First-principles data

| formula | symmetry | theory | orientation-averaged linear expansion coefficient α(300 K) [×10⁻⁶ K⁻¹] | mean coefficient of linear thermal expansion from 300 to 1000 K [×10⁻⁶ K⁻¹] | direction-averaged linear thermal expansivity at 300 K from a full quasi-harmonic calculation [×10⁻⁶ K⁻¹] | thermal expansivity due to electrons [×10⁻⁶ K⁻¹] | Gruneisen constant at 300 K | thermal pressure coefficient γV at 300 K [MPa/K] |
|---|---|---|---|---|---|---|---|---|
| Ba3Nb2O7 | I4/mmm | r²SCAN | 8.7 | 9.9 | 9.2 | 0.1 | 1.55 | 3.6 |